CsCr2SnO8 (C2/m)
functional: r2SCAN+U
density of states at the Fermi level with spin-orbit coupling: 0.24 per eV per atom

N4I (Pna21)
functional: r2SCAN+rVV10
density of states at the Fermi level with spin-orbit coupling: 0.05 per eV per atom

Au2ZnAl6 (Immm)
functional: r2SCAN
density of states at the Fermi level with spin-orbit coupling: 0.24 per eV per atom

Lu2OsPd (P4/mmm)
functional: r2SCAN
density of states at the Fermi level with spin-orbit coupling: 0.24 per eV per atom

VRhIrZn (F-43m)
functional: r2SCAN
density of states at the Fermi level with spin-orbit coupling: 0.87 per eV per atom
E_coh with spin-orbit coupling: 4.89 eV atom⁻¹

La3Ir2B2N3 (I4/mmm)
functional: r2SCAN
density of states at the Fermi level with spin-orbit coupling: 0.22 per eV per atom
E_coh with spin-orbit coupling: 6.41 eV atom⁻¹

Ba3BiTe2O9 (P-3m1)
functional: r2SCAN
density of states at the Fermi level with spin-orbit coupling: 0.14 per eV per atom

Sr2PtAl (Amm2)
functional: r2SCAN
density of states at the Fermi level with spin-orbit coupling: 0.62 per eV per atom

ScHf2Ir4Zn (R-3m)
functional: r2SCAN
density of states at the Fermi level with spin-orbit coupling: 0.56 per eV per atom
E_coh with spin-orbit coupling: 6.29 eV atom⁻¹

CaSn2Sb (P4/mmm)
functional: r2SCAN+rVV10
density of states at the Fermi level with spin-orbit coupling: 0.50 per eV per atom

La3Pt2 (R-3)
functional: r2SCAN
density of states at the Fermi level with spin-orbit coupling: 0.94 per eV per atom
E_coh with spin-orbit coupling: 5.40 eV atom⁻¹

Pd2Cu2AgAu2 (C2/m)
functional: r2SCAN
density of states at the Fermi level with spin-orbit coupling: 0.29 per eV per atom

SrCa2PuSe4 (P2/m)
functional: r2SCAN+rVV10
density of states at the Fermi level with spin-orbit coupling: 0.55 per eV per atom

Au4GeBi2 (P21/m)
functional: r2SCAN
density of states at the Fermi level with spin-orbit coupling: 0.38 per eV per atom

CaYRh4Sn2 (P-6m2)
functional: r2SCAN
density of states at the Fermi level with spin-orbit coupling: 0.61 per eV per atom

Mn6FePt (P4/mmm)
functional: r2SCAN
density of states at the Fermi level with spin-orbit coupling: 0.52 per eV per atom
E_coh with spin-orbit coupling: 3.83 eV atom⁻¹